| Compound | Symmetry | Method | Remark | Result |
|---|---|---|---|---|
| AgAu2Cu9 | P-3m1 | r²SCAN | - | unit cell volume (12 atoms) 155.9 Å³; volume per atom 12.99 Å³ |
| 27R-silicon carbide | - | EDIP (force field) | - | unit-cell volume (hexagonal axes, 54 atoms) 560.4 Å³ |
| Mo2CrN3 | P-6m2 | PBEsol | - | unit cell volume 55.52 Å³; number of formula units Z 1 |
| Cu2SnBr6 | R-3 | vdW-DF3-opt2 | - | unit-cell volume (hexagonal axes) 728.5 Å³; number of atoms in the cell 27 |
| antimony(III) selenide | Pnma | MACE-MPA-0+D3(BJ) (machine-learned potential) | - | unit cell volume 547.5 Å³; number of formula units Z 4; volume per atom 27.37 Å³ |
| InAlBSb3 | P3m1 | r²SCAN | - | volume of the unit cell (Z = 1) 164.9 Å³ |
| alpha-lithium antimonide | - | MACE-MPA-0+D3(BJ) (machine-learned potential) | - | volume of the conventional unit cell 145.5 Å³; number of atoms in the cell 8 |
| Pt(NH3)2(OH)Cl·H2O | P21/c | r2SCAN+rVV10 | - | volume of the conventional unit cell (Z = 4) 572.4 Å³ |
| ScAuGe | F-43m | SCAN | - | unit-cell volume 237.6 Å³; number of formula units Z 4 |
| VFeBi | P63/mmc | OFR2 | doubtful | unit-cell volume 93.89 Å³; number of atoms in the cell 6 |
| Ge2N2S | Cmc21 | r²SCAN | - | unit cell volume 316.8 Å³; number of formula units Z 4 |
| Nb3Sb2S6 | P63/mcm | r²SCAN | - | conventional cell volume (22 atoms) 488.8 Å³ |
| Ge5SiC4 | R3m | rev-vdW-DF2 | - | unit cell volume (hexagonal axes, 30 atoms) 416.0 Å³ |
| ScSi2 | P6/mmm | PBEsol+U | - | cell volume V 49.53 Å³; number of formula units Z 1 |
| SrMgCo2Si2 | P-3m1 | r²SCAN | - | unit cell volume (6 atoms) 103.5 Å³ |
| FeSi2B12 | Pnma | r²SCAN | - | unit cell volume 553.8 Å³; number of atoms in the cell 60 |
| calcite-type cadmium carbonate | - | CHGNet 0.3.0 (machine-learned potential) | - | unit cell volume (hexagonal axes) 362.9 Å³; number of atoms in the cell 30 |
| HfZrAlN3 | P3m1 | MACE-MPA-0 (machine-learned potential) | - | volume of the unit cell 65.93 Å³; number of atoms in the cell 6 |
| V3Zn2 | I4/mmm | PET-MAD-S 1.6 (machine-learned potential) | - | unit cell volume 133.1 Å³; number of formula units Z 2 |
| Sr2MgH6 | P-3m1 | mBEEF | - | cell volume (Z = 1) 113.6 Å³; volume per atom 12.62 Å³ |
| NbP3O10 | P1 | r²SCAN | - | volume of the conventional unit cell (Z = 2) 441.6 Å³ |
| Ge3AsP3 | Pnma | HSE06 | - | unit cell volume 786.0 Å³; number of formula units Z 4; volume per atom 28.07 Å³ |
| C2N4O4S3 | C2/c | r2SCAN+rVV10 | - | conventional cell volume 760.7 Å³; number of formula units Z 4 |
| β-quartz silicon dioxide | - | Tersoff (force field) | - | conventional cell volume (9 atoms) 128.5 Å³ |
| CsLiOs2O8 | C2/m | r²SCAN | - | unit cell volume 430.3 Å³; number of formula units Z 2; volume per atom 17.93 Å³ |
| AuSn2Sb2 | C2/c | PBEsol | - | volume of the unit cell 502.0 Å³; number of formula units Z 4 |
| Cd4MgHgSe4Te2 | Pmm2 | HSE06 | - | unit cell volume (Z = 1) 368.3 Å³; volume per atom 30.69 Å³ |
| LaSc5In4 | P4/mmm | r²SCAN | - | unit cell volume (Z = 1) 238.7 Å³; volume per atom 23.87 Å³ |
| W5B21 | P63/m | HSE06 | - | unit-cell volume 438.4 Å³; number of atoms in the cell 52; volume per atom 8.430 Å³ |
| In4GaAs5 | Imm2 | PBEsol | - | unit-cell volume 541.3 Å³; number of formula units Z 2 |
| gallium(II) sulfide | R3m | PET-MAD-S 1.6+D3(BJ) (machine-learned potential) | - | unit cell volume (hexagonal axes) 256.1 Å³; number of atoms in the cell 12 |
| Ni2TaTe2 | Pnma | PBE | - | unit-cell volume (20 atoms) 414.4 Å³ |